{"formula": "SrSiP2", "sg": "C2/c", "xc": "r2SCAN", "volume of the conventional unit cell [Å³]": 1475, "number of formula units Z": 16}
{"formula": "SrCuGe₃", "sg": "I4mm", "xc": "SOGGA", "volume of the conventional unit cell (10 atoms) [Å³]": 192.6, "volume per atom [Å³]": 19.26}
{"formula": "ordered CdSe₀.₅Te₀.₅", "sg": "P4̄m2", "xc": "bond-order (force field)", "volume of the conventional unit cell [Å³]": 122.5, "number of atoms in the cell": 4, "volume per atom [Å³]": 30.63}
{"formula": "Ba2AlNbO6", "sg": "P4/mmm", "xc": "r2SCAN+D3(BJ)-ATM", "volume of the conventional unit cell [Å³]": 127.9, "number of atoms in the cell": 10}
{"formula": "BaSrHf₂O₆", "sg": "P4/mmm", "xc": "PBEsol", "volume of the conventional unit cell [Å³]": 140.0, "number of formula units Z": 1}
{"formula": "ordered Zn₀.₂Cd₀.₈Se₀.₄Te₀.₆", "sg": "Cm", "xc": "Stillinger-Weber (force field)", "volume of the conventional unit cell [Å³]": 603.5, "number of atoms in the cell": 20, "volume per atom [Å³]": 30.18}
{"formula": "Mo5Ag", "sg": "P2/m", "xc": "r2SCAN", "volume of the conventional unit cell (6 atoms) [Å³]": 95.29}
{"formula": "SrMgCd₅", "sg": "I4̄m2", "xc": "PBEsol", "volume of the conventional unit cell (14 atoms) [Å³]": 321.5}
{"formula": "BaAgBi", "sg": "P6₃/mmc", "xc": "r2SCAN+rVV10", "volume of the conventional unit cell (Z = 2) [Å³]": 196.1, "volume per atom [Å³]": 32.69}
{"formula": "GeF2", "sg": "P42/mnm", "xc": "rev-vdW-DF2", "volume of the conventional unit cell [Å³]": 95.04, "number of formula units Z": 2}
{"formula": "ScIr₆AsP₃", "sg": "P6̄", "xc": "PBE", "volume of the conventional unit cell (11 atoms) [Å³]": 167.7}
{"formula": "AgAsS2", "sg": "R-3m", "xc": "MACE-MPA-0 (machine-learned potential)", "volume of the conventional unit cell (hexagonal axes, Z = 3) [Å³]": 232.1}